With r²SCAN+U, we obtain for LaBiMn2O6 in Cc a magnetic moment per formula unit of 8.0 μB.